DFT results

Compound & Space group & Case & Functional & Remark & ΔE$_{f}$ [eV] \\
\hline
ordered Ge$_{0.75}$Si$_{0.25}$ & Cm, monoclinic & neutral Ge monovacancy (V$_\text{Ge}$) (site 3 of 9), 36-atom cell, Ge-rich & r2SCAN & doubtful: it includes the strain energy of another functional's geometry & 3.61 \\
TiPt$_{3}$Si$_{4}$ & Pm, monoclinic & neutral Pt monovacancy (V$_\text{Pt}$) (site 1 of 3), 32-atom cell, from the pure elements & r2SCAN & - & 2.02 \\
Ru$_{4}$Ge$_{3}$C & R3, rhombohedral & neutral Ru monovacancy (V$_\text{Ru}$) (site 2 of 2), 32-atom cell, from the pure elements & LDA & doubtful: it includes the strain energy of another functional's geometry & 1.77 \\
NiO & R-3m & neutral Ni vacancy, 28-atom cell, Ni-rich & PBE & doubtful & 0.26 \\
rutile GeO$_{2}$ & P4$_{2}$/mnm, tetragonal & neutral O monovacancy (V$_\text{O}$), 24-atom cell, O-rich & MACE-MPA-0+D3(BJ) (machine-learned potential) & - & 4.81 \\
Ag$_{2}$O & P4$_{2}$/nnm, tetragonal & neutral O monovacancy (V$_\text{O}$), under +1.5% of biaxial strain in the (001) plane, 24-atom cell, Ag-rich & optB88-vdW & - & 0.31 \\
BaTiTe$_{2}$H$_{2}$ & Pmm2, orthorhombic & neutral H monovacancy (V$_\text{H}$) (1-fold site), under +0.75% of biaxial strain in the (100) plane (on the ordered crystal's own axes), 24-atom cell, from the pure elements & LDA & doubtful: it includes the strain energy of another functional's geometry & 0.56 \\
HgP4 & P21/c & neutral Hg vacancy, 40-atom cell, P-rich & r2SCAN & - & 1.59 \\
ilmenite-type MnNiO$_{3}$ & R$\bar{3}$, rhombohedral & neutral O interstitial (O$_\text{i}$), 40-atom cell, from the pure elements & r2SCAN & - & 3.04 \\
GeSi$_{2}$O$_{6}$ & C2, monoclinic & neutral Ge monovacancy (V$_\text{Ge}$), 36-atom cell, from the pure elements & PBE & doubtful: it includes the strain energy of another functional's geometry & 12.31 \\
LaSbTe & P4/nmm, tetragonal & neutral Te monovacancy (V$_\text{Te}$), 24-atom cell, from the pure elements & revTPSS & doubtful: it includes the strain energy of another functional's geometry & 2.78 \\
wolframite InTaO$_{4}$ & P2/c, monoclinic & neutral Ta monovacancy (V$_\text{Ta}$), 24-atom cell, from the pure elements & PBE & - & 17.59 \\
Mo6SbS8 & R-3 & neutral Sb-on-S antisite (next to 3 Mo and 1 Sb), 30-atom cell, from the pure elements & PBE & doubtful: it includes the strain energy of another functional's geometry & 3.48 \\
B2 PtAl & Pm-3m & neutral Al-on-Pt antisite, 32-atom cell, Pt-rich & PET-OMAD-S (machine-learned potential) & - & 3.61 \\
ordered Sn$_{0.5}$Ge$_{0.5}$C & - & neutral Ge monovacancy (V$_\text{Ge}$) in a sheet, 32-atom cell, from the pure elements & PBEsol & doubtful & 7.49 \\
TaSiC$_{2}$ & P6$_{3}$mc, hexagonal & neutral Si monovacancy (V$_\text{Si}$), 32-atom cell, from the pure elements & PET-MAD-S 1.6 (machine-learned potential) & - & 4.19 \\
In3Ga5N8 & P3m1 & neutral In-on-Ga antisite (site 5 of 5), 48-atom cell, from the pure elements & PET-OMat-S+D3(BJ) (machine-learned potential) & - & 1.04 \\
ordered Ge$_{0.4}$Si$_{0.6}$C & R3m, rhombohedral & neutral C monovacancy (V$_\text{C}$) (site 2 of 5), 40-atom cell, from the pure elements & MACE-MPA-0 (machine-learned potential) & - & 2.10 \\
WTaS$_{3}$Se & P3m1, trigonal & neutral W monovacancy (V$_\text{W}$), 24-atom cell, from the pure elements & PBE & doubtful: it includes the strain energy of another functional's geometry & 4.88 \\
RhIrO$_{4}$ & Cmmm, orthorhombic & neutral Ir monovacancy (V$_\text{Ir}$), 24-atom cell, from the pure elements & r2SCAN & doubtful: it includes the strain energy of another functional's geometry & 5.37 \\
sillimanite (Al$_{2}$SiO$_{5}$) & - & neutral Al monovacancy (V$_\text{Al}$) (4-fold site), 32-atom cell, from the pure elements & PBE & - & 12.33 \\
ordered W$_{0.25}$Mo$_{0.75}$S$_{1.25}$Se$_{0.75}$ & Pm, monoclinic & neutral S monovacancy (V$_\text{S}$) (site 3 of 5), 24-atom cell, from the pure elements & PBE+D3(BJ) & - & 3.42 \\
NiS & P$\bar{3}$m1, trigonal & neutral Ni monovacancy (V$_\text{Ni}$), 36-atom cell, Ni-rich & r2SCAN & - & 0.07 \\
rock-salt InP & Fm-3m & neutral In-on-P antisite, 32-atom cell, In-rich & r2SCAN & - & 0.25 \\
TlCuHfS3 & Cmcm & neutral S vacancy, S-rich & r2SCAN+rVV10 & - & 3.06 \\
ScBiO2Te & Fmm2 & neutral Bi-on-Sc antisite, under -2% of biaxial strain in the (110) plane (on the ordered crystal's own axes), 25-atom cell, from the pure elements & PBEsol & - & 4.86 \\
BaTaNb$_{2}$O$_{6}$ & Amm2, orthorhombic & neutral O monovacancy (V$_\text{O}$) (next to 2 Nb and 2 Ta), 30-atom cell, from the pure elements & PBE & doubtful: it includes the strain energy of another functional's geometry & 4.74 \\
ordered Cd$_{0.4}$Hg$_{0.2}$Zn$_{0.4}$S & R3m, rhombohedral & neutral S monovacancy (V$_\text{S}$) (next to 3 Cd and 1 Zn), 30-atom cell, from the pure elements & r2SCAN & - & 2.84 \\
CrVO5 & P4/n & neutral O vacancy, O-rich & r2SCAN+U & - & 1.53 \\
icosahedral boron arsenide (B$_{6}$As) & - & neutral O interstitial (O$_\text{i}$), 56-atom cell, As-rich & PBEsol & - & -1.45 \\
tetragonal BaF4Sn & P4/nmm & neutral missing F atom (next to 1 Sn), 24-atom supercell, elemental reference states & vdW-DF-cx & - & 5.14 \\
Ga$_{5}$AlAs$_{6}$ & P3m1, trigonal & neutral Al antisite on the Ga site (Al$_\text{Ga}$) (site 3 of 5), 36-atom cell, from the pure elements & PET-OMAD-S (machine-learned potential) & - & -0.21 \\